First-principles data

r²SCAN+rVV10 predicts that 2H-molybdenum(IV) selenide (MoSe2) has a vibrational entropy S<sub>vib</sub> at T = 50 K of 6.3 J/(mol K), a vibrational entropy S<sub>vib</sub> at T = 100 K of 24.3 J/(mol K), a vibrational entropy S<sub>vib</sub> at T = 200 K of 60.0 J/(mol K), a vibrational entropy S<sub>vib</sub> at T = 298 K of 86.1 J/(mol K), a vibrational entropy S<sub>vib</sub> at T = 600 K of 136.2 J/(mol K) and a vibrational entropy S<sub>vib</sub> at T = 1000 K of 173.7 J/(mol K). In the lab, it shows a standard entropy of 89.08 J/(mol K).
r²SCAN+rVV10 gives tetragonal Cl₄Cs₂Pt [P4/mmm, No. 123] a vibrational entropy S<sub>vib</sub> at T = 50 K of 66.5 J/(mol K), a vibrational entropy S<sub>vib</sub> at T = 100 K of 138.6 J/(mol K), a vibrational entropy S<sub>vib</sub> at T = 200 K of 237.3 J/(mol K), a vibrational entropy S<sub>vib</sub> at T = 298 K of 301.7 J/(mol K), a vibrational entropy S<sub>vib</sub> at T = 600 K of 420.7 J/(mol K) and a vibrational entropy S<sub>vib</sub> at T = 1000 K of 508.9 J/(mol K).
PBEsol+DMFT gives W2CoPt [I4/mmm] a γ of 9.976 mJ/(mol K²).
r²SCAN+rVV10 gives glassy Zr<sub>34.8</sub>Ba<sub>3.9</sub>O<sub>36.8</sub>N<sub>24.5</sub> (remark: a learned potential made the glass) a vibrational entropy at 300 K of 2.41 k_B per atom and a zero-point energy of 66.0 meV/atom.
r²SCAN gives YRhTeO<sub>6</sub> [P-31c] a vibrational entropy S<sub>vib</sub> at T = 50 K of 8.1 J/(mol K), a vibrational entropy S<sub>vib</sub> at T = 100 K of 34.2 J/(mol K), a vibrational entropy S<sub>vib</sub> at T = 200 K of 97.2 J/(mol K), a vibrational entropy S<sub>vib</sub> at T = 298 K of 155.7 J/(mol K), a vibrational entropy S<sub>vib</sub> at T = 600 K of 287.1 J/(mol K) and a vibrational entropy S<sub>vib</sub> at T = 1000 K of 395.1 J/(mol K).
r²SCAN predicts that Li4NH [I41/a] has a vibrational entropy S<sub>vib</sub> at T = 50 K of 1.8 J/(mol K), a vibrational entropy S<sub>vib</sub> at T = 100 K of 11.4 J/(mol K), a vibrational entropy S<sub>vib</sub> at T = 200 K of 43.2 J/(mol K), a vibrational entropy S<sub>vib</sub> at T = 298 K of 76.8 J/(mol K), a vibrational entropy S<sub>vib</sub> at T = 600 K of 159.6 J/(mol K) and a vibrational entropy S<sub>vib</sub> at T = 1000 K of 230.4 J/(mol K).
a learned potential, harmonic, on a structure that the potential relaxed and DFT didn't predicts that chalcopyrite magnesium germanium diarsenide (MgGeAs2) has a MLIP ratio of the top to the bottom of the first phonon gap (1 if gapless) of 1.14, a vibrational zero-point energy calculated with a machine learning force field of 36.3 meV/atom and a harmonic lattice entropy at 298 K from ML force field phonons of 125.6 J/(mol K).
r²SCAN predicts that CuAu-ordered Ga<sub>0.5</sub>Al<sub>0.5</sub>As has an average atomic volume at 300 K of 22.97 Å3/atom, a density at 300 K of 4.46 g/cm³, a B<sub>static</sub> of 74 GPa, a bulk modulus at 0 K of 73 GPa, a bulk modulus at 300 K of 72 GPa and an isobaric heat capacity at 300 K of 45.4 J/(mol K).